Calculated properties

| Crystal | Symmetry | Functional | Remark | Result |
|---|---|---|---|---|
| RuV2O5 | Pmn21 | r²SCAN+U | the magnetic order is undecided | total spin moment 1.29 μB/formula unit |
| VIrO3 | P-31m, No. 162 | r2SCAN meta-GGA | the magnetic order is undecided | total spin moment 0.49 μB per formula unit |
| manganese disulfide | Pa-3, No. 205 | PW91 | other calculations of this phase find no net moment | magnetic moment 1.00 μB/formula unit |
| CrV2NbN4 | Cmmm, No. 65 | r2SCAN meta-GGA | another spin order may be lower | total magnetic moment per formula unit 5.80 μB |
| ScPd | Pm-3m | r2SCAN meta-GGA | - | magnetic moment 0.00 μB/formula unit |
| ferric oxide | R-3c, No. 167 | DFT-LDA | other calculations of this phase find no net moment | magnetic moment 2.0 μB/formula unit |
| AlHfCr2N4 | P2/m, No. 10 | WC | another spin order may be lower | net moment per formula unit 5.02 μB |
| Mn4AuSiC2 | P-6m2 | r2SCAN meta-GGA | - | magnetic moment per formula unit 0.00 μB |
| GeSb2O7 | Pnma, No. 62 | r²SCAN+rVV10 | - | magnetic moment per formula unit 0.00 μB |
| Ni5As3 | C2/c, No. 15 | r2SCAN meta-GGA | - | magnetic moment 0.00 μB per formula unit |
| MnTi2Zr | Immm, No. 71 | r2SCAN meta-GGA | - | net magnetic moment 0.00 μB/formula unit |
| HfTb3S6 | Pnnm, No. 58 | r²SCAN+rVV10 | 4f moments left out | net magnetic moment 0.00 μB/formula unit |
| GeI3 | Pnma, No. 62 | r²SCAN+rVV10 | - | net moment per formula unit 0.00 μB |
| AlIrBa | P4/nmm, No. 129 | r2SCAN meta-GGA | - | total magnetic moment per formula unit 0.00 μB |
| Ti7ThPb16O32 | Cm, No. 8 | r²SCANh | - | net moment 0.00 μB/formula unit |
| TiSn2O6 | P42/mnm | r2SCAN meta-GGA | - | total spin moment 0.00 μB per formula unit |
| VNbMo2Se8 | Pmm2, No. 25 | DFT (PBEsol) | - | total spin moment 0.00 μB/formula unit |
| Zr3SiN2 | P63/mmc, No. 194 | r2SCAN meta-GGA | - | net moment per formula unit 0.00 μB |
| PrRh3B2 | P6/mmm | DFT (PBEsol) | 4f moments left out | net moment 0.00 μB per formula unit |
| PtMn3Nb2 | R-3m, No. 166 | r2SCAN meta-GGA | - | net moment 0.00 μB/formula unit |
| GaIn3Fe2Se8 | C2, No. 5 | r2SCAN meta-GGA | another spin order may be lower | total magnetic moment 8.00 μB per formula unit |
| InY8 | I4/mmm, No. 139 | r2SCAN meta-GGA | - | total magnetic moment 0.00 μB/formula unit |
| AlLiRb2F6 | Fm-3m, No. 225 | HSE06 hybrid DFT | - | magnetic moment 0.00 μB/formula unit |
| TlRb2SbSe3 | P213, No. 198 | r²SCAN+rVV10 | - | magnetic moment 0.00 μB per formula unit |
| BaGeTeO6 | P-6c2, No. 188 | HSE06 hybrid DFT | - | net magnetic moment per formula unit 0.00 μB |
| Ag2RbF4 | C2/c, No. 15 | r2SCAN meta-GGA | - | magnetic moment per formula unit 0.00 μB |
| In3Co3Ni2 | P-62m, No. 189 | DFT (PBEsol) | another spin order may be lower | net moment 3.92 μB per formula unit |
| Mn3MoRu2 | P4/mmm | PBEsol+SOC | doubtful; another spin order may be lower | net magnetic moment per formula unit 7.36 μB |
| B2 FeCo | Pm-3m, No. 221 | DFT (PBEsol) | - | net magnetic moment 4.51 μB/formula unit |
| Pd3K2Te4 | Fddd, No. 70 | HSE06 hybrid DFT | - | total spin moment 0.00 μB per formula unit |
| TaNb2Se | P4/nmm | DFT (PBEsol) | - | magnetic moment per formula unit 0.00 μB |
| BaSrZrO4 | Pbcm | r2SCAN meta-GGA | - | net magnetic moment 0.00 μB per formula unit |